According to r²SCAN, tetragonal Y₄PtSe₃ (space group I4/mmm, no. 139) has a nearest neighbours (Y–Pt) of 2.78 Å and a nearest neighbours (Y–Se) of 2.89 Å.